First-principles data

DFT (r2SCAN) gives AlCCo2La2 (Immm, #71) a maximum ρλ over the transport axes of 30.7 ×10⁻¹⁶ Ω m². DFT (r2SCAN) gives Mo5W2 (C2/m, #12) a maximum ρλ over the transport axes of 8.08 ×10⁻¹⁶ Ω m². DFT (r2SCAN) gives Ga2Hf2W (P4/mbm, #127) a maximum ρλ over the transport axes of 16.8 ×10⁻¹⁶ Ω m². DFT (r2SCAN) predicts that Ti2NiP5 (Pnma) has a maximum ρλ over the transport axes of 76.4 ×10⁻¹⁶ Ω m². DFT (r2SCAN) gives La2Au4GaSi3 (P-4m2) a maximum ρλ over the transport axes of 26.0 ×10⁻¹⁶ Ω m². DFT (r2SCAN) predicts that Y2NiGe6 (Cmmm) has a maximum ρλ over the transport axes of 63.0 ×10⁻¹⁶ Ω m². DFT (r2SCAN) gives IrSbSc (Pnma, #62) a maximum ρλ over the transport axes of 34.9 ×10⁻¹⁶ Ω m². DFT (r2SCAN) gives Sc2MgZr (P4mm) a maximum ρλ over the transport axes of 945 ×10⁻¹⁶ Ω m². DFT (r2SCAN) predicts that Cu4Ge3MgSr2 (P-4m2, #115) has a maximum ρλ over the transport axes of 18.8 ×10⁻¹⁶ Ω m². DFT (r2SCAN) gives ordered AuIn1.5Ga4.5 (Immm, #71) a maximum ρλ over the transport axes of 15.0 ×10⁻¹⁶ Ω m². DFT (r2SCAN) gives PdSc3Si2 (Pnma, #62) a maximum ρλ over the transport axes of 57.6 ×10⁻¹⁶ Ω m² and a transport spin polarization of -17 %. DFT (r2SCAN) predicts that BiInSn4 (C2/m, #12) has a maximum ρλ over the transport axes of 12.0 ×10⁻¹⁶ Ω m².